Computed values

According to r2SCAN, Ta3W [R-3m] has a mean interband ε2 from 800 to 2500 nm of 12. At the r2SCAN level, Y3TaRu4 [P4/mmm] shows a states at Fermi level with spin-orbit coupling of 0.36 per eV per atom and a cohesive energy with spin-orbit coupling of 5.90 eV/atom. According to PET-OMat-S (machine-learned potential), ordered Zr0.5Ti0.5TaV2Ge2 [Pmm2] (superlattice period 1 + 1) has a bulk modulus of 168 GPa. According to r²SCAN+rVV10, HgI8Li6 [Fm-3m] has an electron density of states mass of 0.30 m_e, an effective density of conduction states at 300 K of 4.1e+18 per cm³, a distance to the next conduction band of 3.25 eV, a hole mass of 1.4 m_e, a hole density of states mass of 4.4 m_e and an effective density of valence states at 300 K of 2.3e+20 per cm³. At the r2SCAN level, AsCuNi14 [Amm2] shows an electrons per atom (filled shells, Ni 3d) of 8.8, a band centre from the Fermi level (filled shells, Ni 3d) of -2.26 eV, an electrons per atom (filled shells, Cu 3d) of 9.7, a band centre from the Fermi level (filled shells, Cu 3d) of -3.33 eV, an electrons per atom (filled shells, As 4s) of 1.7 and a band centre from the Fermi level (filled shells, As 4s) of -12.72 eV. At the r²SCAN+rVV10 level, C24H36N2NiO8 [P1] shows a net magnetic moment of 0.03 μB per atom. According to r2SCAN, Cu3SSe2 [Cmcm] (remark: metallic, and in good metals electrons carry most of the heat) has a bulk over shear modulus of 3.28, a longitudinal sound speed of 4.38 km/s, a transverse sound speed of 2.04 km/s, a mean sound speed of 2.29 km/s, a Debye temperature of 258 K and a minimum lattice thermal conductivity of 0.67 W/(m K). According to PBEsol+DMFT, In2CuGeO5 [P3m1] (on the lattice of Sc2CuGeO5) has a largest lasting moment of a d shell in the paramagnet of 0.000 μB, a largest instantaneous moment of a d shell of 0.186 μB and a mass enhancement of the quasiparticles of 1.000. At the r2SCAN level, CaO8TeZr2 [Cmmm] shows a mean Bader charge (Ca) of 1.61 e, a mean Bader charge (Zr) of 2.69 e, a mean Bader charge (Te) of 3.50 e and a mean Bader charge (O) of -1.31 e. At the r2SCAN level, Ba3In3PdSn2 [P-62m] shows an absorption of a small sphere in water (400 to 700 nm) of 17 μm²/μm³ and an absorption of a small sphere in water (700 to 1350 nm) of 4.8 μm²/μm³. At the r2SCAN level, BiO12Sc6 [R-3] shows an electrons per atom (filled shells, Bi 6s) of 0.9, a band centre from the Fermi level (filled shells, Bi 6s) of -8.41 eV, an electrons per atom (filled shells, Bi 6p) of 1.1, a band centre from the Fermi level (filled shells, Bi 6p) of -3.98 eV, an electrons per atom (filled shells, Sc 3d) of 1.2 and a band centre from the Fermi level (filled shells, Sc 3d) of -2.26 eV. At the r²SCAN+rVV10 level, the GaSe(0001) (P-6m2)/rhombohedral Al2O3(0001) interface shows a work of separation of 0.390 J/m², a shortest distance across of 2.87 Å and an interface dipole of -0.523 eV. At the r²SCAN+rVV10 level, the monoclinic InGa3N4(010) [wurtzite (11-20)]/orthorhombic CoAsS(010) interface shows a work of separation of 2.02 J/m², a shortest distance across of 2.08 Å and an interface dipole of -0.33 eV. According to MS-PBEl, ZnGaAlSO3 [P1] has a mean electron effective mass of 0.31 electron masses. At the r²SCAN+rVV10 with HSE06 band edges level, a Tm_Cs center in CsS2Tm [R-3m] (remark: further charges may be stable) shows a zero phonon line (hole capture at charge +1) of 2.22 eV, a relaxation energy (hole capture at charge +1) of 0.68 eV, a mean phonon energy (hole capture at charge +1) of 22 meV, a lower bound on the Huang Rhys factor (hole capture at charge +1) of 30.6, a classical barrier to nonradiative capture (hole capture at charge +1) of 0.87 eV and an emission peak if radiative (hole capture at charge +1) of 1.54 eV. At the r²SCAN+U level, BNi2O4 [Pnma] shows an elastic constant (C11) of 317 GPa, an elastic constant (C12) of 110 GPa, an elastic constant (C13) of 111 GPa, an elastic constant (C22) of 245 GPa, an elastic constant (C23) of 90.1 GPa and an elastic constant (C33) of 377 GPa. At the AM05 level, LaSe4V [I41/a] shows a volume of 26.6 Å³ per atom. According to r2SCAN, the 189Os Mössbauer parameters of O12OsSc6 [R-3] has an isomer shift against a source of ¹⁸⁹Ir (Os) of -1.03 mm/s. At the PBEsol+DMFT level, MoNb2Se4Te2 [P3m1] shows a largest lasting moment of a d shell in the paramagnet of 0.299 μB, a largest instantaneous moment of a d shell of 1.776 μB and a mass enhancement of the quasiparticles of 1.213. At the HSE06 level, Ba2Cl2La2OS3 [Pm] shows a formation energy of -2.45 eV per atom. At the r2SCAN level, the Cd/amorphous ZrO2 interface (remark: a learned potential made the glass) shows a work function of the parted electrode of 3.86 eV and a unrelaxed work of separation of 0.419 J/m². At the r²SCAN+U level, CoF6Ti [R-3] shows a calculated least direct gap slope with log volume of 0.54 eV, a log moment slope with log volume of 0.00 and a hydrostatic bulk modulus of 15.6 GPa. At the r²SCAN+rVV10 with HSE06 band edges level, a Te_Mo center in MoTe2 [P-6m2] (2h (1/3, 2/3, z) site with z = 0.32, growth conditions minimizing the defect formation energy) shows a formation energy with Fermi level at valence band top (charge +1) of 2.71 eV, a formation energy with Fermi level at valence band top (charge 0) of 3.11 eV, a formation energy with Fermi level at valence band top (charge -1) of 3.77 eV and a formation energy with Fermi level at valence band top (charge -2) of 4.95 eV. At the r2SCAN level, Cu2MgSe4Ti [I-42m] shows a distance to the next valence band of 0.00 eV. According to OFR2, CoCuPdPt [P4mm] (UUD spin structure) has a density of states within about 0.4 eV of the Fermi level of 0.884 states/eV per atom, a spin polarisation near the Fermi level of -16.37 %, a largest spin moment on one atom of 1.880 μB and an energy relative to the parallel start of 145.2 meV per Co atom. According to r2SCAN, a (111) slab of AgAlCu [P4/nmm] has a surface energy of 1.14 J/m². According to r2SCAN, Cu3ScZr [C2/m] has a reflectance (450 nm) of 48 %, a reflectance (550 nm) of 50 %, a reflectance (633 nm) of 56 % and a reflectance (650 nm) of 57 %. At the r2SCAN level, Ca2TiTaN4 [P2/m] shows an absorption of a small sphere in water (400 to 700 nm) of 7.6 μm²/μm³ and an absorption of a small sphere in water (700 to 1350 nm) of 20 μm²/μm³. According to r²SCAN+rVV10 with HSE06 band edges, a Zn_Se center in ordered Mg0.5Zn0.5Se [Cm] (site 2a: 0.93 0 0.32) (remark: further charges may be stable) has an emission width at 300 K (hole capture at charge 0) of 0.49 eV. According to r2SCAN, Ga3In2La3O12 [Ia-3d] (for T = 300 K) has a frequency below which heat is carried in 100 nm grains (50%) of 62 cm-1 and a frequency below which heat is carried in 100 nm grains (90%) of 164 cm-1. According to r2SCAN, AuRhTi [Cmcm] has a volume of 15.7 Å³ per atom. According to r2SCAN, a (10-13) slab of La2NiP2 [P63/mmc] (nonmagnetic calculation) has a work function of 3.37 eV.